DFT results

## Mg2CdSnS4 in R3m
hybrid DFT (HSE06) results
volume of the conventional unit cell (hexagonal axes): 480.8 Å³
number of atoms in the cell: 24

## K2Tl3InCl6 in C2, #5
PET-OMAD-S (machine-learned potential) results
volume of the conventional unit cell: 747.2 Å³
number of atoms in the cell: 24
volume per atom: 31.13 Å³

## TiVF8 in P4/mmm, #123
r²SCAN+U results
volume of the conventional unit cell (10 atoms): 123.2 Å³
volume per atom: 12.32 Å³

## BaTiSiO5 in Cc, #9
DFT (r2SCAN) results
volume of the conventional unit cell (32 atoms): 417.6 Å³